Computed values

Compound; Symmetry; Theory; Result
HfTa2; Fd-3m; PBEsol; "cell volume 466.3 Å³; number of formula units Z 8"
RuNi2Cu2Al5; Amm2; SevenNet-l3i5 (machine-learned potential); cell volume (Z = 2) 255.8 Å³
Tl3MgOF5; I4mm; r2SCAN; cell volume (Z = 2) 316.4 Å³
ilmenite-type NaNbO3; R-3; PBE; "cell volume (hexagonal axes) 399.9 Å³; number of atoms in the cell 30"
KLaSe2; R-3m; r2SCAN+rVV10; cell volume (hexagonal axes, Z = 3) 381.8 Å³
MgAl3GeN5; P21; r2SCAN; "cell volume (Z = 4) 435.6 Å³; volume per atom 10.89 Å³"
HfZr3O; Pm-3m; PBEsol; "cell volume 90.15 Å³; number of formula units Z 1"
Sn2TiNbO6; P4/mmm; PBEsol; cell volume (10 atoms) 124.8 Å³
K4MnF6; R-3c; r2SCAN+U; cell volume (hexagonal axes, Z = 6) 1121 Å³
K2CuPdCl6; P21/m; r2SCAN+rVV10; cell volume (Z = 2) 593.8 Å³
demicheleite-(Br) (bismuth sulfobromide); -; r2SCAN+D3(BJ); cell volume (Z = 4) 329.5 Å³
Al7InN8; Cmmm; r2SCAN; "cell volume 282.8 Å³; number of formula units Z 2"